Calculations on rhombohedral NaTh₃As₄ [R3̄m] with r2SCAN yield a unit-cell volume (hexagonal axes) of 669.1 Å³ and a number of formula units Z of 3.

With PBE, we obtain for tetragonal titanium(IV) oxide [P4₂/nmc] a unit-cell volume (6 atoms) of 61.05 Å³.

Calculations on MgCd2As2 [P-3m1] with r2SCAN+rVV10 yield a unit-cell volume of 109.9 Å³ and a number of atoms in the cell of 5.

With SevenNet-l3i5 (machine-learned potential), we obtain for trigonal Be₆S₅O [P31m] a unit-cell volume of 158.1 Å³ and a number of formula units Z of 1.

With PET-MAD-S 1.6 (machine-learned potential), we obtain for rhombohedral Ga₇P₂As₃Sb₂ [R3m] a unit-cell volume (hexagonal axes, Z = 3) of 996.4 Å³.

With PET-OMAD-S (machine-learned potential), we obtain for AlGaN2 [Pca21] a unit-cell volume of 174.8 Å³ and a number of formula units Z of 4.

Calculations on tetragonal Fe₆PtPdMn₂ [P4mm] with HSE06 (remark: doubtful) yield a unit-cell volume (10 atoms) of 139.7 Å³.

Calculations on tetragonal HfAg₅ [P4/mmm] with mBEEF yield a unit-cell volume (Z = 1) of 107.6 Å³ and a volume per atom of 17.94 Å³.

With r2SCAN+U, we obtain for orthorhombic CrVO₃ [Ibca] a unit-cell volume (Z = 16) of 816.0 Å³.

With PBEsol, we obtain for tetragonal LuCuSn₂ [P4/nmm] a unit-cell volume of 165.9 Å³, a number of atoms in the cell of 8 and a volume per atom of 20.74 Å³.

With r2SCAN, we obtain for orthorhombic Ca₂GeS₃ [Immm] a unit-cell volume of 266.5 Å³, a number of atoms in the cell of 12 and a volume per atom of 22.21 Å³.

With PBE0, we obtain for monoclinic FeTe₂O₅Br [P2₁/c] a unit-cell volume of 1238 Å³ and a number of formula units Z of 8.

Calculations on monoclinic Cu₂ZrS₃ [Cm] with PBEsol yield a unit-cell volume (Z = 2) of 206.0 Å³ and a volume per atom of 17.17 Å³.

Calculations on cubic NiCu₃ [Pm3̄m] with PBE yield a unit-cell volume of 46.64 Å³ and a number of atoms in the cell of 4.

Calculations on monoclinic Tl₂ThTe₃ [C2/m] with r2SCAN+rVV10 yield a unit-cell volume of 885.1 Å³, a number of atoms in the cell of 24 and a volume per atom of 36.88 Å³.

Calculations on tetragonal ZrVN [P4/nmm] with PBE yield a unit-cell volume of 77.22 Å³ and a number of formula units Z of 2.